According to PBEsol+DMFT at 600 K, paramagnetic, Mn2SiO4 (No. 62) (double counting: following, kelvin: 600) has a DMFT band gap in the paramagnetic phase of 4.3 eV, a max. long-lived local moment mz (DMFT, PM phase) of 4.9 μB and a max. local √⟨m_z²⟩ (DMFT) of 4.89 μB. At the PBEsol+DMFT at 600 K, paramagnetic level, SrCoO2 (Cmcm) (double counting: following, kelvin: 600) shows a DMFT band gap in the paramagnetic phase of 3.4 eV, a max. long-lived local moment mz (DMFT, PM phase) of 2.8 μB and a max. local √⟨m_z²⟩ (DMFT) of 2.87 μB. At the PBEsol+DMFT at 600 K, paramagnetic level, La2NiRhO6 (P21/c) (double counting: following, kelvin: 600) shows a DMFT band gap in the paramagnetic phase of 0.4 eV, a max. long-lived local moment mz (DMFT, PM phase) of 1.8 μB and a max. local √⟨m_z²⟩ (DMFT) of 1.86 μB. At the PBEsol+DMFT at 600 K, paramagnetic level, KNiO2 (No. 12) (double counting: following, kelvin: 600) shows a DMFT band gap in the paramagnetic phase of 0.3 eV, a max. long-lived local moment mz (DMFT, PM phase) of 1.0 μB and a max. local √⟨m_z²⟩ (DMFT) of 1.36 μB. At the PBEsol+DMFT at 600 K, paramagnetic level, Sr2MnTiO6 (No. 225) (double counting: following, kelvin: 600) shows a DMFT band gap in the paramagnetic phase of 2.5 eV, a max. long-lived local moment mz (DMFT, PM phase) of 2.9 μB and a max. local √⟨m_z²⟩ (DMFT) of 3.13 μB. At the PBEsol+DMFT at 600 K, paramagnetic level, Mn3(BO3)2 (No. 58) (double counting: following, kelvin: 600) shows a DMFT band gap in the paramagnetic phase of 4.5 eV, a max. long-lived local moment mz (DMFT, PM phase) of 4.9 μB and a max. local √⟨m_z²⟩ (DMFT) of 4.88 μB.